With DFT-r2SCAN, we obtain for monoclinic Na3Li2PuO6 (C2/m) an electron density of states mass of 6.3 m_e, an effective density of conduction states at 300 K of 4e+20 per cm³, a distance to the next conduction band of its spin of 0.02 eV, a distance to the conduction bottom of the other spin of 0.17 eV, a hole mass of 3.8 m_e and a hole density of states mass of 5.2 m_e.
With DFT-r2SCAN, we obtain for tetragonal CeThO4 (P4/mmm) an electron density of states mass of 6.0 m_e, an effective density of conduction states at 300 K of 3.6e+20 per cm³, a distance to the next conduction band of 0.03 eV, a hole mass of 1.2 m_e, a hole density of states mass of 3.2 m_e and an effective density of valence states at 300 K of 1.4e+20 per cm³.
Calculations on monoclinic Ba4AsPBr2 (P2/m) with r2SCAN+rVV10 yield an electron density of states mass of 1.1 m_e, an effective density of conduction states at 300 K of 2.9e+19 per cm³, a distance to the next conduction band of 0.00 eV, a hole mass of 3.2 m_e, a hole density of states mass of 5.2 m_e and an effective density of valence states at 300 K of 2.9e+20 per cm³.
Calculations on AcAgF4 (P4/mmm) with DFT-r2SCAN yield an electron density of states mass of 0.52 m_e, an effective density of conduction states at 300 K of 9.4e+18 per cm³, a distance to the next conduction band of 2.91 eV, a hole mass of 8.3 m_e, a hole density of states mass of 27 m_e and an effective density of valence states at 300 K of 3.5e+21 per cm³.
Calculations on triclinic C21H14N2OS (P-1) with r2SCAN+rVV10 yield an electron density of states mass of 7.5 m_e, an effective density of conduction states at 300 K of 5.1e+20 per cm³, a distance to the next conduction band of 0.14 eV, a hole mass of 7.9 m_e, a hole density of states mass of 5.3 m_e and an effective density of valence states at 300 K of 3.1e+20 per cm³.
Calculations on orthorhombic Cs5NbS4Br2 (Amm2) with r2SCAN+rVV10 yield an electron density of states mass of 2.2 m_e, an effective density of conduction states at 300 K of 8e+19 per cm³, a distance to the next conduction band of 0.02 eV, a hole mass of 4.3 m_e, a hole density of states mass of 10 m_e and an effective density of valence states at 300 K of 8.1e+20 per cm³.
Calculations on cubic Li6CaI8 (Fm-3m) with r2SCAN+rVV10 yield an electron density of states mass of 2.2 m_e, an effective density of conduction states at 300 K of 8e+19 per cm³, a distance to the next conduction band of 0.00 eV, a hole mass of 1.2 m_e, a hole density of states mass of 4.4 m_e and an effective density of valence states at 300 K of 2.3e+20 per cm³.
Calculations on orthorhombic CuHgPtO4 (Imma) with DFT-r2SCAN yield an electron density of states mass of 0.45 m_e, an effective density of conduction states at 300 K of 7.6e+18 per cm³, a distance to the next conduction band of its spin of 0.39 eV, a hole mass of 3.0 m_e, a hole density of states mass of 4.1 m_e and an effective density of valence states at 300 K of 2.1e+20 per cm³.
With DFT-r2SCAN, we obtain for monoclinic V2Te2O9 (P2_1/c) an electron density of states mass of 6.8 m_e, an effective density of conduction states at 300 K of 4.5e+20 per cm³, a distance to the next conduction band of 0.00 eV, a hole mass of 1.9 m_e, a hole density of states mass of 2.8 m_e and an effective density of valence states at 300 K of 1.2e+20 per cm³.
Calculations on cubic SrReF6 (Fm-3m) with DFT-r2SCAN yield an electron density of states mass of 6.9 m_e, an effective density of conduction states at 300 K of 4.5e+20 per cm³, a distance to the next conduction band of its spin of 0.01 eV, a hole mass of 16 m_e, a hole density of states mass of 13 m_e and an effective density of valence states at 300 K of 1.1e+21 per cm³.
With r2SCAN+U, we obtain for monoclinic Mg2MnTaO6 (P2_1/m) an electron density of states mass of 2.6 m_e, an effective density of conduction states at 300 K of 1.1e+20 per cm³, a distance to the next conduction band of its spin of 0.98 eV, a hole mass of 4.5 m_e, a hole density of states mass of 4.4 m_e and an effective density of valence states at 300 K of 2.3e+20 per cm³.
With r2SCAN+U+rVV10, we obtain for monoclinic Fr4CoO4 (C2/m) an electron density of states mass of 13 m_e, an effective density of conduction states at 300 K of 1.2e+21 per cm³, a distance to the next conduction band of its spin of 0.18 eV, a hole mass of 25 m_e, a hole density of states mass of 14 m_e and an effective density of valence states at 300 K of 1.3e+21 per cm³.
With DFT-r2SCAN, we obtain for monoclinic Na2ZnBe2O4 (C2/m) an electron density of states mass of 0.44 m_e, an effective density of conduction states at 300 K of 7.3e+18 per cm³, a distance to the next conduction band of 2.55 eV, a hole mass of 1.7 m_e, a hole density of states mass of 4.3 m_e and an effective density of valence states at 300 K of 2.2e+20 per cm³.
Calculations on monoclinic Ag2Cu(SeO3)2 (C2/m) with r2SCAN+rVV10 yield an electron density of states mass of 13 m_e, an effective density of conduction states at 300 K of 1.1e+21 per cm³, a distance to the next conduction band of its spin of 1.59 eV, a hole mass of 6.6 m_e, a hole density of states mass of 8.8 m_e and an effective density of valence states at 300 K of 6.6e+20 per cm³.
With r2SCAN+U, we obtain for Li3MnV(P2O7)2 (P1) an electron density of states mass of 20 m_e, an effective density of conduction states at 300 K of 2.3e+21 per cm³, a distance to the next conduction band of its spin of 1.82 eV, a distance to the conduction bottom of the other spin of 1.28 eV, a hole mass of 9.1 m_e and a hole density of states mass of 5.2 m_e.
Calculations on orthorhombic (NH4)2BeF4 (Pnma) with r2SCAN+rVV10 yield an electron density of states mass of 0.56 m_e, an effective density of conduction states at 300 K of 1.1e+19 per cm³, a distance to the next conduction band of 1.30 eV, a hole mass of 26 m_e, a hole density of states mass of 25 m_e and an effective density of valence states at 300 K of 3.1e+21 per cm³.
With r2SCAN+U, we obtain for triclinic TlMn2SnO6 (P1) an electron density of states mass of 0.30 m_e, an effective density of conduction states at 300 K of 4.1e+18 per cm³, a distance to the next conduction band of its spin of 1.29 eV, a hole mass of 6.1 m_e, a hole density of states mass of 8.0 m_e and an effective density of valence states at 300 K of 5.7e+20 per cm³.
With r2SCAN+rVV10, we obtain for K2AgP (Cmcm) an electron density of states mass of 0.50 m_e, an effective density of conduction states at 300 K of 8.8e+18 per cm³, a distance to the next conduction band of 0.40 eV, a hole mass of 3.1 m_e, a hole density of states mass of 3.1 m_e and an effective density of valence states at 300 K of 1.4e+20 per cm³.
Calculations on monoclinic KMgZnCl5 (C2/c) with r2SCAN+rVV10 yield an electron density of states mass of 0.43 m_e, an effective density of conduction states at 300 K of 7e+18 per cm³, a distance to the next conduction band of 0.78 eV, a hole mass of 4.0 m_e, a hole density of states mass of 8.3 m_e and an effective density of valence states at 300 K of 6e+20 per cm³.
With DFT-r2SCAN, we obtain for monoclinic LaZnF5 (C2/c) an electron density of states mass of 0.95 m_e, an effective density of conduction states at 300 K of 2.3e+19 per cm³, a distance to the next conduction band of 0.08 eV, a hole mass of 1.6 m_e, a hole density of states mass of 5.1 m_e and an effective density of valence states at 300 K of 2.9e+20 per cm³.
Calculations on monoclinic CsNa2Cl3·2H2O (C2/c) with DFT-r2SCAN yield an electron density of states mass of 0.43 m_e, an effective density of conduction states at 300 K of 7.1e+18 per cm³, a distance to the next conduction band of 1.71 eV, a hole mass of 3.1 m_e, a hole density of states mass of 11 m_e and an effective density of valence states at 300 K of 8.6e+20 per cm³.
With r2SCAN+U+rVV10, we obtain for triclinic KCoFe2Br8 (P1) an electron density of states mass of 7.9 m_e, an effective density of conduction states at 300 K of 5.6e+20 per cm³, a distance to the next conduction band of its spin of 0.05 eV, a distance to the conduction bottom of the other spin of 1.11 eV, a hole mass of 9.4 m_e and a hole density of states mass of 6.4 m_e.
With r2SCAN+rVV10, we obtain for triclinic K2TlRuCl6 (P-1) an electron density of states mass of 4.4 m_e, an effective density of conduction states at 300 K of 2.4e+20 per cm³, a distance to the next conduction band of its spin of 0.95 eV, a hole mass of 4.9 m_e, a hole density of states mass of 5.5 m_e and an effective density of valence states at 300 K of 3.3e+20 per cm³.
With r2SCAN+U, we obtain for triclinic Ba4Ag2Mn2O2(AsO3)(AsO4)3 (P1) an electron density of states mass of 5.3 m_e, an effective density of conduction states at 300 K of 3.1e+20 per cm³, a distance to the next conduction band of its spin of 0.14 eV, a distance to the conduction bottom of the other spin of 1.44 eV, a hole mass of 4.0 m_e and a hole density of states mass of 3.1 m_e.